Cu$_{2}$Sr$_{3}$ (R$\bar{3}$) / r2SCAN / bulk modulus B$_{0}$: 22 GPa